DFT results

When Al2BiSbO8 [Immm] is calculated with MS1, the volume of the conventional unit cell (Z = 2) is 259.8 Å³.
We ran PBE on rutile GeO2 [P42/mnm] and found that its cell volume (6 atoms) is 58.44 Å³.